{"formula": "Co2Pd2Pt3", "sg": "Imm2", "xc": "PBEsol", "remark": "another spin order may be lower", "total magnetic moment [μB/formula unit]": 5.69}